glassy 56.2Al$_{2}$O$_{3}$·23.4TiO$_{2}$·20.3TeO$_{2}$ / r2SCAN with HSE06's shift (remark: a learned potential made the glass) / calculated E$_{g}$ (Tauc): 4.311 eV / refractive index at a wavelength of 633 nm: 1.867
amorphous Hf55Al37Ti8 oxide / r2SCAN with HSE06's shift (remark: a learned potential made the glass) / calculated E$_{g}$ (Tauc): 4.287 eV / refractive index at a wavelength of 633 nm: 1.990